First-principles data

With r²SCAN, we obtain for Mo and Y on each other's sites in Y6MoO12 (R-3) (charge: 0) an energy cost of swapping two nearby atoms of 1.56 eV. Calculations on Nb and Sr on each other's sites in Sr5Nb5O17 (Pnnm) (charge: 0) with r²SCAN yield an energy cost of swapping two nearby atoms of 3.29 eV. Calculations on one gallium and one hafnium atom with their lattice sites swapped in Hf2GaC (P6_3/mmc, no. 194) (charge: 0) with r²SCAN yield an energy cost of swapping two nearby atoms of 5.14 eV.